Computed values

crystal & symmetry & method & branch-point energy relative to the valence band maximum [eV] \\
\hline
Sr₂Cd₂SbAsF₂ & R3m & an estimate of the branch point (r2SCAN+rVV10) & -0.58 \\
SrGeSe₂ & Pnma & an estimate of the branch point (r2SCAN+rVV10) & 0.06 \\
PbZn₈Sn₃O₁₆ & P2 & an estimate of the branch point (r2SCAN) & 2.69 \\